Calculated properties

At the r2SCAN+rVV10 level, the (111) surface of ThSnS [P4/nmm] shows a surface formation energy of 1.06 J m-2.

At the r2SCAN meta-GGA level, the (103) CrIr2Zn surface [P4/mmm] shows a surface formation energy of 2.24 J m-2.

According to MACE-MPA-0 (machine-learned potential), the (101) Nb4NiAs surface [P4/mcc] (7.8 Å thick film) has a surface formation energy of 1.92 J m-2.

According to r2SCAN+rVV10, the (114) surface of BeSiSb2 [I-42d] has a surface formation energy of 0.97 J m-2.

According to r2SCAN+rVV10, the (102) LiGaS2 surface [I-42d] has a surface formation energy of 0.74 J m-2.

According to r2SCAN+U, the (10-2) Tutton salt Cs2Cr(SO4)2·6H2O surface (H termination above O, half a plane of H, half a plane of H, H and O) has a surface formation energy of 0.19 J m-2.

At the r2SCAN meta-GGA level, the (20-23) Mo2N surface [P63/mmc] shows a surface formation energy of 3.01 J m-2.

According to r2SCAN meta-GGA, the (10-10) Hf4CN3 surface [P-3m1] (10.9 Å thick film) has a surface formation energy of 2.43 J m-2.

At the DFT (PBEsol) level, the (111) surface of TaGe [P213] shows a surface formation energy of 2.25 J m-2.

At the r2SCAN meta-GGA level, the (100) CaLaGa3OS6 surface [Cmm2] shows a surface formation energy of 0.70 J m-2.

At the r2SCAN+rVV10 level, the (111) surface of Cu2SiSe3 [Cc] (remark: may be polar) shows a surface formation energy of 0.59 J m-2.

At the r2SCAN+rVV10 level, the (10-11) NaNdSe2 surface [R-3m] (half a plane of Na termination above Se) shows a surface formation energy of 0.76 J m-2.

According to r2SCAN meta-GGA, the (111) surface of LiWRu2 [Fm-3m] has a surface formation energy of 2.55 J m-2.

At the r2SCAN+rVV10 level, the (111) Ni6BSn2 surface [Fm-3m] (4.3 Å thick film) shows a surface formation energy of 1.68 J m-2.

At the r2SCAN meta-GGA level, the (321) Tb4Rh7Sb6 surface [Im-3m] shows a surface formation energy of 1.31 J m-2.

At the DFT (PBEsol) level, the (311) Fe5AlS8 surface [F-43m] (treated as non-magnetic) shows a surface formation energy of 0.86 J m-2.

According to r2SCAN meta-GGA, the (102) KNiGa4Ge2 surface [P4/mmm] (treated as non-magnetic) (remark: perhaps lowered by a distortion) has a surface formation energy of 0.48 J m-2.

According to r2SCAN+rVV10, the (110) chalcopyrite CdSiSb2 surface has a surface formation energy of 0.62 J m-2.

According to r2SCAN+rVV10, the (010) BaWS4 surface [P21/c] (S termination above S and S) has a surface formation energy of 0.22 J m-2.

According to r2SCAN meta-GGA, the (10-11) HfNi3 surface [R-3m] (half a plane of Ni termination above 2 Ni and Ni) has a surface formation energy of 2.55 J m-2.

At the r2SCAN meta-GGA level, the (001) Sc2Cu2Ag surface [I4/mmm] shows a surface formation energy of 1.37 J m-2.

At the r2SCAN meta-GGA level, the (011) Mg2AsI6F surface [P-1] shows a surface formation energy of 0.10 J m-2.

According to r2SCAN meta-GGA, the (0001) Sc3Mo2Si3 surface [P63/mcm] has a surface formation energy of 1.92 J m-2.

At the r2SCAN meta-GGA level, the (001) Y4ZnSe3 surface [I4/mmm] shows a surface formation energy of 0.71 J m-2.